Computed values

According to PBEsol+DMFT at 600 K, paramagnetic, Li9Fe5O14 (P-1) (double counting: following, kelvin: 600) has a paramagnetic bandgap Eg calculated with DMFT of 0.3 eV, a largest screened local moment along one axis from paramagnetic DMFT of 4.5 μ_B and a maximum DMFT instantaneous local moment √⟨m_z²⟩ of 4.56 μ_B.
According to PBEsol+DMFT at 600 K, paramagnetic, O8Ti3V (Cmmm) (double counting: following, kelvin: 600) has a paramagnetic bandgap Eg calculated with DMFT of 0.3 eV, a largest screened local moment along one axis from paramagnetic DMFT of 1.0 μ_B and a maximum DMFT instantaneous local moment √⟨m_z²⟩ of 1.54 μ_B.
At the PBEsol+DMFT at 600 K, paramagnetic level, CrO3V (P2/c) (double counting: following, kelvin: 600) shows a paramagnetic bandgap Eg calculated with DMFT of 0.7 eV, a largest screened local moment along one axis from paramagnetic DMFT of 2.9 μ_B and a maximum DMFT instantaneous local moment √⟨m_z²⟩ of 3.03 μ_B.
According to PBEsol+DMFT at 600 K, paramagnetic, Cl2Fe (P42/nmc) (double counting: following, kelvin: 600) has a paramagnetic bandgap Eg calculated with DMFT of 3.5 eV, a largest screened local moment along one axis from paramagnetic DMFT of 3.9 μ_B and a maximum DMFT instantaneous local moment √⟨m_z²⟩ of 3.88 μ_B.